Calculated properties

At the PBEsol level, SrGe3Si4 [R-3m] shows a total spin moment of 0.00 μB per formula unit.
According to r2SCAN, Ge3MoN4 [R3m] has a total spin moment of 0.00 μB per formula unit.
According to PBE, Ni3Fe4 [C2/m] (remark: another spin order may be lower) has a total spin moment of 11.70 μB per formula unit.
According to r2SCAN+rVV10, C15H11CuN11 [P-1] has a total spin moment of 1.00 μB per formula unit.
At the rev-vdW-DF2 level, PbS2 [I4/mcm] shows a total spin moment of 0.00 μB per formula unit.
According to r2SCAN, Fe2BeSi [I4/mmm] has a total spin moment of 0.00 μB per formula unit.
At the r2SCAN level, TaMn3Ge2C2 [P3m1] (remark: another spin order may be lower) shows a total spin moment of 6.49 μB per formula unit.
According to r2SCAN+U, Sr2CoMnO6 [I4/mmm] has a total spin moment of 6.94 μB per formula unit.